Simulation summary

| Compound | Symmetry | Theory | Volume of the unit cell [Å³] | Number of formula units Z | Volume per atom [Å³] |
|---|---|---|---|---|---|
| trigonal CsSnSb | P3m1 | r2SCAN | 125.1 | 1 | 41.70 |